IrCo3GeSi3 (R3) by DFT (PBEsol) → unit cell volume (hexagonal axes) 278.9 Å³, number of atoms in the cell 24
rock-salt ScP (Fm-3m, cubic) by TPSS → conventional cell volume (Z = 4) 150.0 Å³, volume per atom 18.74 Å³
CoGe (Pm-3m) by MACE-MPA-0 (machine-learned potential) → unit-cell volume 23.87 Å³, number of formula units Z 1
Ti2NiAl3 (P3m1, trigonal) by DFT (r2SCAN) → cell volume (Z = 1) 91.77 Å³
Cu2Pt2NiAl5 (Amm2, orthorhombic) by DFT (PBEsol) → cell volume V (Z = 2) 266.3 Å³
ErCoGa5 (P4/mmm) by DFT (r2SCAN) → unit cell volume 116.5 Å³, number of atoms in the cell 7, volume per atom 16.64 Å³
Cd2SnGeP3As (P1) by DFT (PBEsol) → cell volume V (8 atoms) 194.3 Å³
ZrTiV3Ni (R3m) by hybrid DFT (HSE06) → unit cell volume (hexagonal axes) 266.4 Å³, number of formula units Z 3
V4CN3 (P3m1, trigonal) by DFT (PBE) → conventional cell volume (8 atoms) 87.57 Å³, volume per atom 10.95 Å³
Sr2CaTi3O9 (P4/mmm, tetragonal) by DFT (r2SCAN) → conventional cell volume (Z = 1) 176.4 Å³
LaPtSb (F-43m, cubic) by DFT (r2SCAN) → volume of the unit cell 319.8 Å³, number of atoms in the cell 12
MgGa2As2Se4 (R-3m, rhombohedral) by r2SCAN+rVV10 → conventional cell volume (hexagonal axes) 645.0 Å³, number of atoms in the cell 27, volume per atom 23.89 Å³
Li3VO4 (I-42m, tetragonal) by DFT (r2SCAN) → conventional cell volume (16 atoms) 167.8 Å³
Nb6NiBi2 (P-62m, hexagonal) by DFT (r2SCAN) → unit cell volume (9 atoms) 172.0 Å³, volume per atom 19.11 Å³
Ba8Y4Cu12O25 (Pmmm, orthorhombic) by DFT (r2SCAN) → conventional cell volume (49 atoms) 701.2 Å³, volume per atom 14.31 Å³
Ag3TiRh4 (P4/mmm, tetragonal) by PET-OMAD-S (machine-learned potential) → cell volume (8 atoms) 117.5 Å³, volume per atom 14.69 Å³
Ba4AsI5 (C2/m, monoclinic) by PET-OMat-S (machine-learned potential) → unit cell volume (Z = 2) 1023 Å³
LaInGa (P63/mmc, hexagonal) by DFT (r2SCAN) → volume of the unit cell (Z = 2) 161.0 Å³
Pb2Ag2SeTeF2 (P4mm, tetragonal) by DFT (r2SCAN) → unit cell volume (8 atoms) 171.8 Å³
wurtzite GaN (P63mc) by PBEsol+D3 → volume of the conventional unit cell 45.44 Å³, number of atoms in the cell 4
hexagonal K3As by hybrid DFT (HSE06) → volume of the conventional unit cell 301.0 Å³, number of atoms in the cell 8
ordered Si0.5Sn0.5 (P4122, tetragonal) by DFT (PBEsol) → unit-cell volume (8 atoms) 213.1 Å³
Cs2NaFeF6 (Fm-3m, cubic) by MACE-MPA-0 (machine-learned potential) → volume of the unit cell (Z = 4) 719.9 Å³
Pd6AgAlGa (Fmm2) by hybrid DFT (HSE06) → volume of the unit cell (Z = 4) 538.1 Å³
pyrite-type PdAs2 by MACE-MPA-0 (machine-learned potential) → volume of the conventional unit cell 225.1 Å³, number of atoms in the cell 12
Rh3Cu3Ni2 (Amm2, orthorhombic) by DFT (PBEsol) → volume of the unit cell 192.9 Å³, number of formula units Z 2
Au4InGa3O8 (P63/mmc, hexagonal) by DFT (r2SCAN) → conventional cell volume 405.8 Å³, number of formula units Z 2, volume per atom 12.68 Å³
LiN (Immm, orthorhombic) by DFT (r2SCAN) → cell volume (16 atoms) 145.4 Å³
NaBaTeF (P4/nmm, tetragonal) by N12 → unit cell volume 216.7 Å³, number of atoms in the cell 8, volume per atom 27.08 Å³
TmAu3 (Pmmn, orthorhombic) by DFT (PBE) → unit cell volume 157.1 Å³, number of atoms in the cell 8
Sc2In3AlN6 (Cmmm) by DFT (r2SCAN) → conventional cell volume 278.0 Å³, number of formula units Z 2
Cs3Au3Sb2 (R-3m, rhombohedral) by DFT (PBE) → unit-cell volume (hexagonal axes, 24 atoms) 942.7 Å³